DFT results

[mBEEF] WRe2S4Se2 [P-6m2] (remark: doubtful; another spin order may be lower): total spin moment = 0.98 μB/formula unit
[r2SCAN meta-GGA] Tl2MgMnO6 [R3]: net magnetic moment = 0.00 μB/formula unit
[MS-PBEl] monoclinic LiMnO2 [C2/m] (remark: not the ground state): total spin moment per formula unit = 4.0 μB
[r2SCAN meta-GGA] YPdPt2 [P4/mmm]: total magnetic moment per formula unit = 0.00 μB
[HSE06 hybrid DFT] BaCr3O4 [Cmmm] (remark: not the ground state): magnetic moment per formula unit = 12.00 μB
[DFT (PBEsol)] Fe2AgAl3 [P4/mmm] (remark: other calculations of this phase find no net moment): magnetic moment = 0.78 μB per formula unit
[r2SCAN meta-GGA] Bi2CdRhO6 [R3]: total magnetic moment = 1.0 μB per formula unit
[r2SCAN meta-GGA] AlSbO4 [P-421m]: total spin moment = 0.00 μB per formula unit
[r2SCAN meta-GGA] FeIr4 [I4/m]: magnetic moment per formula unit = 0.00 μB
[vdW-DF] Ca2Mn3As2O2 [I-4m2] (remark: another spin order may be lower): net moment per formula unit = 4.36 μB
[HSE06 hybrid DFT] NaLi2YSb2 [P63/mmc]: magnetic moment per formula unit = 0.00 μB
[DFT (PBEsol)] ZrNbC2 [R-3m]: total magnetic moment = 0.00 μB/formula unit
[r2SCAN meta-GGA] Hf3FeGe3 [C2/m]: net moment m per formula unit = 0.00 μ_B
[DFT (PBEsol)] ZrCr2N3 [I4/mmm] (remark: not the ground state): magnetic moment per formula unit = 5.26 μB
[r2SCAN+U] MnSnF4 [Cmc21]: magnetic moment per formula unit = 0.00 μB
[r2SCAN meta-GGA] GdBiO3 [R-3]: net moment per formula unit = 0.00 μB
[r2SCAN meta-GGA] La3Mg3Ni2Au [Pnma]: total spin moment = 0.00 μB per formula unit
[r2SCAN meta-GGA] Gd2W4O15 [P21/c]: net moment m per formula unit = 0.00 μ_B
[rSCAN] IrTl2BiO8 [Cmmm] (remark: another spin order may be lower): total magnetic moment = 1.98 μB/formula unit
[r2SCAN meta-GGA] CaMgGa6B2 [P3m1]: total spin moment = 0.00 μB per formula unit
[DFT (PBE)] PrHg2 [P6/mmm] (remark: not the ground state): total magnetic moment = 2.60 μB per formula unit
[HSE06 hybrid DFT] MgGe(BO3)2 [R-3]: magnetic moment per formula unit = 0.00 μB
[r2SCAN meta-GGA] Sc3Zn [P63/mmc]: net magnetic moment = 0.00 μB/formula unit
[r2SCAN+rVV10] Rb2Pa2Te5 [Cmce]: net moment = 2.00 μB/formula unit